compound, space group, functional, magnetic moment [Bohr magnetons per atom]
CuMnCl₄, #82, PBE, 0.67
LaHBr₂, #194, HSE06+D3, 0.00
wurtzite-stannite Cu₂HgSiSe₄, -, r²SCAN, 0.00
ScAl₃C₃, #166, r2SCAN+rVV10, 0.00
Co₂Al₂Ge, #164, r²SCAN, 0.00
Sc3Pt4Al2, P-62m, r²SCAN, 0.00
BaY₂MgO₅, #71, r²SCAN, 0.00
Ra3Pb2Se2, R-3m, r2SCAN+rVV10, 0.00
Na₃ZnO(PO₄), #4, r²SCAN, 0.00
Li₄PdPt₃, #187, optB86b-vdW, 0.00
Eu3O4Br, Cmcm, PBE, 2.25
MgSn₂, #141, r²SCAN, 0.00
Ca2TiO4, Pnma, r²SCAN, 0.00
Ga₂Hf₅N₆, #166, r²SCAN, 0.00
TaNb2Sn, Ama2, PBE, 0.00
EuHgBi2, I4/mmm, r2SCAN+rVV10, 0.00
bismuth fluoride, #194, r2SCAN+rVV10, 0.00
ZnAsP, #33, r2SCANh, 0.00
Zn₂NI, #62, r²SCAN, 0.00
Ca₂MgP₂, #72, LAK, 0.00
Tl₂SnBr₆, #225, HSEsol, 0.00
RaMn₂ThO₆, #123, r2SCAN+U, 0.80
MgFe₂O₃, #5, r2SCAN+U, 0.00
Te₁₈Cl₂, #5, r2SCAN+D4, 0.00
RbPd₂As₂, #63, r2SCAN+rVV10, 0.00
ThTiCl8, C2, r2SCAN+rVV10, 0.00
CoNiP, Pnma, r²SCAN, 0.00
RbZn₂Sb₂, #139, r2SCAN+rVV10, 0.00
Na2LuIO6, Pc, PBE, 0.00
Ac₃AgSnS₇, #173, HSE06, 0.00
SrMg2Cu3As3, P4/nmm, HSE06, 0.00
NaLi2Ir, Fm-3m, LDA, 0.00